Simulation summary

| crystal | space group | system | functional | remark | result |
|---|---|---|---|---|---|
| gallium antimonide | - | B hopping between interstitial positions, singly positive | hybrid DFT (HSE06) | - | migration energy for three-dimensional diffusion 0.90 eV |
| hcp cobalt | P63/mmc, No. 194 | F hopping between interstitial positions | DFT (r2SCAN) | In r2SCAN this host's supercell distorts by itself, as its close-packed layers shift by about 0.02 Å into pairs, which gains about 0.3 eV | migration barrier in all three dimensions 0.35 eV |